Calculated properties

Q: What does r²SCAN+rVV10 give for an orthorhombic Cr₃C₂(001)/cubic CaTe(100) stack (remark: this method failed a lab check: work of separation)?
A: The ideal work of separation is 1.40 J m-2.

Task: estimate the r²SCAN+rVV10 result for Zr₀.₇Al₀.₃O₁.₈₅ glass (remark: a learned potential made the glass).
Answer: ion-clamped dielectric constant 4.19 and zero-frequency dielectric constant 18.7